According to r2SCAN with HSE06 band edges, N on O's site in NaPO3NH3 in P63 has an emission width at 300 K (electron capture at charge 0) of 0.98 eV.
At the r2SCAN with HSE06 band edges level, Y_Ca in CaGa₃LaS₇ in P2₁ shows an emission width at 300 K (hole capture at charge -1) of 0.57 eV.
At the HSE06 level, Hᵢ in BaTiO₃ (barium metatitanate) in Amm2 (remark: further charges may be stable; By its imaginary polar vibration the perfect crystal would distort at 0 K, and these numbers are for the undistorted form) shows an emission width at 300 K (hole capture at charge 0) of 0.72 eV.
According to r2SCAN with HSE06 band edges, Sb_Ge in Cu₂GeSe₄Sr in Ama2 has an emission width at 300 K (electron capture at charge +1) of 0.28 eV.
At the HSE06 level, V_W in 2H-tungsten(IV) selenide in P6₃/mmc shows an emission width at 300 K (electron capture at charge 0) of 0.16 eV.
According to r2SCAN+rVV10 with HSE06 band edges, V_Mg in AgAlMg₂Se₄ in I4̄2m (remark: further charges may be stable) has an emission width at 300 K (electron capture at charge -1) of 0.34 eV.
At the HSE06 level, C_N in GaN (gallium mononitride) shows an emission width at 300 K (electron capture at charge 0) of 0.49 eV.
According to r2SCAN with HSE06 band edges, Li on Zn's site in RbZn2(HPO4)(PO4) in P-1 (site 2i at 0.31 0.39 0.89) (remark: further charges may be stable) has an emission width at 300 K (electron capture at charge 0) of 0.85 eV.
At the r2SCAN with HSE06 band edges level, N on O's site in La2SiO5 in C2/c (site 8f at 0.12 0.22 0.31) shows an emission width at 300 K (electron capture at charge 0) of 0.69 eV.
According to r2SCAN+rVV10 with HSE06 band edges, Na_K in KNaTe in Pnma has an emission width at 300 K (electron capture at charge +1) of 0.34 eV.
According to r2SCAN+rVV10 with HSE06 band edges, Si_Mg in Ag₂MgSiTe₄ in I4̄2m (remark: further charges may be stable) has an emission width at 300 K (electron capture at charge +1) of 0.34 eV.
At the r2SCAN with HSE06 band edges level, O vacancy in SrSnSi3O9 in P-6c2 (site 6k at 0.42 0.29 0.25) (remark: further charges may be stable) shows an emission width at 300 K (hole capture at charge +1) of 0.90 eV.